triclinic C₂₀H₂₆N₁₀O₁₄ (P1̄) was studied in r2SCAN+rVV10, where its electron effective mass along [010] equals 4.2 m₀.